Formula; Space group; Theory; me* along b [m₀]; Electron effective mass along c [m₀]; a-axis electron effective mass [m₀]
NaMnPO4; Cmcm; r2SCAN+U; 0.48; 0.48; 0.49